TiAlSb2 [No. 115] by GGA-PBE -> cell volume V (Z = 1) 124.5 Å³
Ti3Mo3IrCu [R3] by HSE12 -> cell volume V (hexagonal axes) 357.8 Å³, number of atoms in the cell 24
Rb2Be3S4 [No. 72] by r²SCAN -> cell volume V (Z = 4) 721.4 Å³
Co6PtNi5 [No. 71] by r²SCAN -> cell volume V (Z = 2) 266.9 Å³
Al3GaSi2O10 [No. 34] by r²SCAN -> cell volume V 349.5 Å³, number of atoms in the cell 32
Au7Rh [Fm-3m] by GGA-PBEsol -> cell volume V (32 atoms) 529.5 Å³, volume per atom 16.55 Å³
Pb2Cu(BO3)2 [P21/c] by r2SCAN+U -> cell volume V 279.2 Å³, number of atoms in the cell 22
TaW2ReP4 [No. 5] by SevenNet-0 (machine-learned potential) -> cell volume V 237.4 Å³, number of atoms in the cell 16
Ba2Ag2AsBi [No. 187] by r2SCAN+SOC -> cell volume V (6 atoms) 184.3 Å³, volume per atom 30.72 Å³
CdSnGeZnO4 [No. 6] by MACE-MPA-0 (machine-learned potential) -> cell volume V 129.7 Å³, number of formula units Z 1
RbScIn2Br6 [No. 148] by r2SCAN+rVV10 -> cell volume V (hexagonal axes) 1067 Å³, number of formula units Z 3
MgNa2SiSe4 [No. 121] by HSE -> cell volume V (Z = 2) 440.8 Å³
LuCI [C2/m] by r2SCAN+rVV10 -> cell volume V (Z = 4) 275.5 Å³
Zr2WVO8 [No. 65] by r2SCAN+rVV10 -> cell volume V 286.9 Å³, number of formula units Z 2
HfTiNbN3 [No. 65] by MACE-MPA-0 (machine-learned potential) -> cell volume V 260.0 Å³, number of atoms in the cell 24
TmTe2 [No. 129] by r2SCAN+rVV10 -> cell volume V 167.9 Å³, number of formula units Z 2, volume per atom 27.98 Å³
Sr3Ca3CoCu2Al3 [Cm] by SG4 -> cell volume V (Z = 2) 717.1 Å³, volume per atom 29.88 Å³
BeCuGaTe3 [No. 8] by r2SCAN+SOC -> cell volume V 308.5 Å³, number of formula units Z 2, volume per atom 25.71 Å³
KNaMg2P2 [No. 99] by PET-OMat-S (machine-learned potential) -> cell volume V 142.0 Å³, number of atoms in the cell 6
Cd2Zn2TeS3 [No. 8] by HSE -> cell volume V (16 atoms) 396.5 Å³
Nb5Ni2 [No. 139] by MACE-MPA-0 (machine-learned potential) -> cell volume V (Z = 2) 225.9 Å³, volume per atom 16.13 Å³
MgBe2Ti4N6 [No. 160] by r²SCAN -> cell volume V (hexagonal axes) 344.0 Å³, number of atoms in the cell 39
CrO(AsO4) [No. 85] by r2SCAN+U -> cell volume V 170.7 Å³, number of formula units Z 2
BeAg2SnTe4 [No. 121] by HSE -> cell volume V 484.8 Å³, number of atoms in the cell 16, volume per atom 30.30 Å³
CaB4 [Pnma] by GGA-PBEsol -> cell volume V 193.8 Å³, number of formula units Z 4, volume per atom 9.691 Å³
In4AsSb3 [No. 121] by PET-OMat-S (machine-learned potential) -> cell volume V 555.1 Å³, number of atoms in the cell 16, volume per atom 34.70 Å³
Zn3Sb2 [Pn-3m] by r²SCAN -> cell volume V (10 atoms) 247.5 Å³
yttrium scandate (YScO3) [No. 146] by SevenNet-0 (machine-learned potential) -> cell volume V (hexagonal axes) 421.3 Å³, number of atoms in the cell 30, volume per atom 14.04 Å³
Sc3Se2P2 [C2/m] by GGA-PBEsol -> cell volume V 295.9 Å³, number of atoms in the cell 14, volume per atom 21.13 Å³
RbCrHfF7 [No. 38] by r2SCAN+U -> cell volume V 305.6 Å³, number of atoms in the cell 20
iron platinum (FePt) [No. 221] by r²SCAN (remark: not the ground state) -> cell volume V (2 atoms) 28.36 Å³, volume per atom 14.18 Å³
Ba5In2Ga [Pbam] by r²SCAN -> cell volume V 669.3 Å³, number of atoms in the cell 16